DFT results

Sr-Pd-Al compound SrPdAl3, (100) thin film, roughly 13 angstroms thick by WC (remark: doubtful) → density of states within about 0.2 eV of the Fermi energy 0.519 states/eV per atom
rhombohedral ordered Mg0.5Cd0.5Te0.5Se0.5 in R3m, #160 by r²SCAN and r²SCAN+rVV10 → max. polar LO freq. 279 cm^-1
Hf4PTe5 in C2/m by r²SCAN+rVV10 → imaginary part of the dielectric constant due to interband transitions at 3 eV 8.6, imaginary part of the dielectric constant due to interband transitions at 5 eV 9.8
triclinic barium copper nickel fluoride (Ba2Cu2NiF12) in P-1, #2 by r²SCAN+U → single-crystal elastic constant C11 91.3 GPa, single-crystal elastic constant C12 49.4 GPa, single-crystal elastic constant C13 43.9 GPa, single-crystal elastic constant C22 121 GPa, single-crystal elastic constant C23 44.9 GPa, single-crystal elastic constant C33 75.9 GPa
La4Y3In4 in Immm by r2SCAN → V/N 31.3 Å^3/atom
chalcopyrite magnesium silicon nitride, conduction electrons by r²SCAN+SOC → thermopower at 900 K for a doping level of 1e+18 cm⁻³ -526 uV/K, thermopower at 900 K for a doping level of 1e+19 cm⁻³ -329 uV/K, thermopower at 900 K for a doping level of 1e+20 cm⁻³ -148 uV/K
Ba2NiCu3Si2 in P3m1 by r2SCAN → NN Ni–Si separation 2.39 Å, NN Cu–Si separation 2.40 Å, NN Ba–Ni separation 3.08 Å, NN Ba–Cu separation 3.11 Å
rhombohedral potassium erbium oxide (KErO2) in R-3m, #166 by r2SCAN → electric field gradient (EFG) V_zz at potassium nuclei -4.45 ×10²¹ V/m², EFG asymmetry parameter η at the K site 0.00, K quadrupolar coupling magnitude 6.49 MHz, frequency of the uppermost K NQR line 3.25 MHz
trigonal Cs3BrCl2 in P-3m1, #164 by HSE06 → computed lowest direct bandgap 5.80 eV, computed SOC-corrected band gap 5.63 eV, computed direct gap E_g,dir with spin-orbit coupling included 5.63 eV
kesterite Cu2ZnSnSe4 in I-4, Sn vacancy by HSE06 (remark: further charges may be stable) → zero-phonon transition energy for hole capture by the q = 0 defect 0.58 eV, d_FC (hole capture, initial charge state 0) 0.27 eV, average phonon energy for hole capture in charge state 0 15 meV, lower limit of the Huang-Rhys parameter for hole capture at q = 0 18.4, classical nonradiative hole-trapping barrier (defect charge 0 before capture) 0.09 eV, luminescence peak if a centre of charge 0 captures a hole radiatively 0.31 eV
K4Tl3ScO8 in R-3m by r2SCAN → NN Sc–O separation 2.19 Å, NN Tl–O separation 2.29 Å, NN K–O separation 2.69 Å
orthorhombic ordered Ga0.5Al0.5PS4 in P222, #16, conduction electrons by r²SCAN+SOC → (PF/τ)_max (300 K) 13 ×10¹⁰ W/(m K² s), (PF/τ)_max (600 K) 18 ×10¹⁰ W/(m K² s), (PF/τ)_max (900 K) 22 ×10¹⁰ W/(m K² s)
Fm-3m NbN(100) on R-3m Sr2NI(10-14) by r²SCAN+rVV10 → shortest film–substrate distance 1.93 Å, dipole-induced potential shift at the interface 1.21 eV
monoclinic iron niobium sulfide (Fe2NbS3) in P21/m, #11 by r²SCAN+SOC → orbital magnetic moment of niobium with spins along the b axis -0.028 μ_B, niobium orbital moment m_orb for the [1 0 −0.37] spin direction -0.020 μ_B
orthorhombic thallium magnesium bromide (TlMgBr3) in Cmcm, #63 by r2SCAN → computed energy band gap 3.70 eV
tetragonal silver antimony diselenide (AgSbSe2) in I41/amd, #141 by r2SCAN → volume-normalized absorption cross section of a small nanosphere in water (400–700 nm) 14 μm²/μm³, volume-normalized absorption cross section of a small nanosphere in water (700–1350 nm) 3.4 μm²/μm³